Calculated properties

- NdCoSi3 in I4mm, (101) facet, top layer half a plane of Nd, then Si: r²SCAN mean surface energy 1.46 J/m², mean tensile surface stress averaged over directions 2.0 N/m
- Sc2TiRh5B2 in P4/mbm, (311) facet, top layer 2 Rh, then ScRhB and, on the other side, top layer ScRhB, then Sc: r²SCAN mean surface energy 2.22 J/m², mean tensile surface stress averaged over directions 2.2 N/m
- Pd16S7 in I-43m, (110) facet, top layer Pd, then 2 Pd and, on the other side, top layer Pd4S3, then Pd: r²SCAN mean surface energy 1.13 J/m², mean tensile surface stress averaged over directions 0.8 N/m
- Y3Ag2Zn9 in Immm, (001) facet, top layer 2 Zn, then 2 Zn and Y and, on the other side, top layer YAg2Zn, then 2 Zn: r²SCAN mean surface energy 1.28 J/m², mean tensile surface stress averaged over directions 0.6 N/m
- Ta12NbO33 in C2, (110) facet, top layer half a plane of O, then O and, on the other side, top layer half a plane of O, then 2 O and O: r²SCAN mean surface energy 0.93 J/m², mean tensile surface stress averaged over directions 3.1 N/m
- barium ditelluride (BaTe2) in Pnma, (001) facet, top layer Te, then Te and, on the other side, top layer Ba, then Te: r²SCAN+rVV10 mean surface energy 0.53 J/m², mean tensile surface stress averaged over directions 0.6 N/m
- Nb7P4 in C2/m, (001) facet, top layer Nb, then NbP and, on the other side, top layer Nb, then Nb and P: r²SCAN mean surface energy 2.21 J/m², mean tensile surface stress averaged over directions 0.1 N/m
- Mn3CoB4 in Pm, (100) facet, top layer half a plane of MnB, then MnB and MnB and, on the other side, top layer half a plane of MnB, then CoB: r²SCAN mean surface energy 2.79 J/m², mean tensile surface stress averaged over directions 1.4 N/m
- ScVPt2Sn2 in Pmn21, (011) surface, ending in Pt0.5Sn (out of ScPtSn) over VPtSn and, on the other side, ending in ScPt0.5 (out of ScPtSn) over Sn: r²SCAN mean surface energy 1.62 J/m², mean tensile surface stress averaged over directions 0.2 N/m
- La3MgO in Pm-3m, (110) facet, top layer 2 La, then LaMgO and, on the other side, top layer LaMgO, then 2 La: r²SCAN+rVV10 mean surface energy 1.18 J/m², mean tensile surface stress averaged over directions 0.9 N/m
- Ca8In3 in P-1, (100) surface, ending in Ca over Ca and 2 In and, on the other side, ending in Ca over Ca and Ca2In2: r²SCAN mean surface energy 0.64 J/m², mean tensile surface stress averaged over directions 0.6 N/m
- Ca3Ir4Si4 in I-43m, (211) facet, top layer Ca (out of CaIrSi), then Si and, on the other side, top layer IrSi (out of CaIrSi), then 2 Ir: r²SCAN mean surface energy 1.59 J/m², mean tensile surface stress averaged over directions 0.9 N/m
- L12 YPt3, (110) facet, top layer YPt, then 2 Pt and, on the other side, top layer 2 Pt, then YPt: r²SCAN mean surface energy 1.96 J/m², mean tensile surface stress averaged over directions 1.1 N/m
- CuMgZnF6 in P42nm, (001) facet, top layer ZnF2, then MgF2 and, on the other side, top layer CuF2, then MgF2: r²SCAN mean surface energy 0.76 J/m², empty surface states below conduction bottom 0.52 eV, mean tensile surface stress averaged over directions 0.2 N/m
- Sc4PtZn2Ga in R-3m, (0001) facet, top layer Zn, then Sc and, on the other side, top layer Sc, then Pt: r²SCAN mean surface energy 1.48 J/m², mean tensile surface stress averaged over directions 1.8 N/m
- HfAu in P4/nmm, (101) facet, top layer Hf, then Hf and, on the other side, top layer Au, then Au: r²SCAN mean surface energy 1.98 J/m², mean tensile surface stress averaged over directions 2.0 N/m
- B2 YMg in Pm-3m, (111) facet, top layer Mg, then Y and, on the other side, top layer Y, then Mg: r²SCAN mean surface energy 1.20 J/m², mean tensile surface stress averaged over directions 0.4 N/m
- WC-type ruthenium monoboride, (0001) facet, top layer Ru, then B and, on the other side, top layer B, then Ru: r²SCAN mean surface energy 4.09 J/m², mean tensile surface stress averaged over directions -0.5 N/m
- SrMoAsO6 in P312, (10-10) surface, ending in 2 O over Sr and, on the other side, ending in As over 2 O: r²SCAN+U mean surface energy 0.43 J/m², empty surface states below conduction bottom 0.14 eV, mean tensile surface stress averaged over directions -0.1 N/m
- Ba13Bi11O36 in P-1, (-121) surface, ending in O over Ba12O10 and, on the other side, ending in 4 O over 2 O: r²SCAN mean surface energy 0.77 J/m², mean tensile surface stress averaged over directions 0.6 N/m
- Sc6Zn5Sn in Cmmm, (010) facet, top layer Zn, then Sc2Zn and, on the other side, top layer Sc2ZnSn, then Zn: r²SCAN mean surface energy 1.26 J/m², mean tensile surface stress averaged over directions 1.1 N/m
- HfIn in P4/mmm, (100) facet, top layer Hf, then In and, on the other side, top layer In, then Hf: r²SCAN mean surface energy 1.69 J/m², mean tensile surface stress averaged over directions 0.7 N/m
- ordered InSb0.5P0.5 in P-4m2, (100) facet, top layer InSb, then InP and, on the other side, top layer InP, then InSb: r²SCAN+rVV10 mean surface energy 0.62 J/m², mean tensile surface stress averaged over directions 0.4 N/m
- double perovskite Ca2CoTeO6, (001) facet, top layer Ca2O2, then 2 O and, on the other side, top layer 2 O, then CoTe: r²SCAN+U mean surface energy 1.42 J/m², filled surface states above valence top 0.38 eV, empty surface states below conduction bottom 1.51 eV, mean tensile surface stress averaged over directions 1.1 N/m
- LiGaGe in P63mc, (10-10) surface, ending in 2 Li over GaGe and, on the other side, ending in GaGe over GaGe: r²SCAN mean surface energy 0.90 J/m², mean tensile surface stress averaged over directions 0.9 N/m
- La2Fe2O7 in Fd-3m, (111) facet, top layer 3 O, then LaFe3 and, on the other side, top layer 3 O, then O and La3Fe: r²SCAN mean surface energy 0.54 J/m², mean tensile surface stress averaged over directions 3.3 N/m
- Fe4Ga in I4/m, (101) facet, top layer Fe, then Ga and, on the other side, top layer Fe, then Fe, Fe and Ga: r²SCAN mean surface energy 2.24 J/m², mean tensile surface stress averaged over directions 1.4 N/m
- Sc2NiCuGa4 in Amm2, (102) facet, top layer half a plane of Sc, then Sc and Ga and, on the other side, top layer half a plane of Sc, then Ga: r²SCAN mean surface energy 1.58 J/m², mean tensile surface stress averaged over directions 1.4 N/m
- Sc2NiAl8 in P4/mmm, (001) facet, top layer 2 Al, then Ni and, on the other side, top layer ScAl, then 2 Al: r²SCAN mean surface energy 1.46 J/m², mean tensile surface stress averaged over directions 2.4 N/m
- BaAgSn3 in I4mm, (112) facet, top layer Ag, then BaSn2 and, on the other side, top layer Sn, then BaSn2: r²SCAN mean surface energy 0.49 J/m², mean tensile surface stress averaged over directions 0.9 N/m
- ScTiFe4 in F-43m, (111) facet, top layer Sc, then 3 Fe and, on the other side, top layer Fe, then Ti: r²SCAN mean surface energy 2.53 J/m², mean tensile surface stress averaged over directions 2.3 N/m
- lanthanum tantalum oxynitride (LaTaON2) in Fmmm, (010) facet, top layer O, then Ta2N2 and, on the other side, top layer La2N2, then O: r²SCAN mean surface energy 1.52 J/m², filled surface states above valence top 0.31 eV, mean tensile surface stress averaged over directions 1.2 N/m